Computed values

Task: estimate the HSE (25% exact exchange in Si, 33% in Ge) result for Ge grown at 690 °C and doped with Al to 10^20.2 cm⁻³.
Answer: acceptor energy level 0.00736 eV

Q: What does VASP (PBEsol with hybrid band edges) give for lithium-doped ZnO with a dopant concentration of 10^18.5 cm⁻³, grown at 1300 °C with anion share 1 and a hydrogen partial pressure of 10^0 bar (remark: hydrogen from H2 or its compound with the anion, whichever gives it the lower chemical potential)?
A: The acceptor energy level is 0.400 eV.

Task: estimate the HSE (33% exact exchange) defect calculations result for GaP doped to 10^18.1 cm⁻³ with carbon and heat-treated at 500 °C following growth at 1000 °C in 10^−2 bar of hydrogen with the anion chemical potential a fraction 0 of the way from the anion-poor to the anion-rich limit.
Answer: acceptor energy level 0.0393 eV

Q: What does VASP (PBEsol with hybrid band edges) give for CuScO2, doped with 10^17.5 cm⁻³ Mg, grown at 550 °C with anion share 0.8 and copper share 1?
A: The acceptor energy level is 0.256 eV.